Computed values

compound	space group	case	theory	remark	result
Au2AgIn	No. 119	(100) slab, 10.2 Å film	MGGAC	doubtful	electronic DOS in a window of about ±0.2 eV centered on the Fermi energy 0.283 states/eV per atom
TiNbAu	No. 129	+2.4% uniaxial strain along [100]	r²SCAN+rVV10	-	electronic DOS in a window of about ±0.2 eV centered on the Fermi energy 0.857 states/eV per atom; strain energy 3.740 meV/atom; σ (uniaxial, tension positive) 3.115 GPa
FeRhSe2	No. 115	-	r²SCAN+rVV10	-	electronic DOS in a window of about ±0.2 eV centered on the Fermi energy 0.409 states/eV per atom; avg. Fermi velocity vF 4.237 10⁵ m/s
NbRh2Co	No. 40	-	AM05	-	electronic DOS in a window of about ±0.2 eV centered on the Fermi energy 0.778 states/eV per atom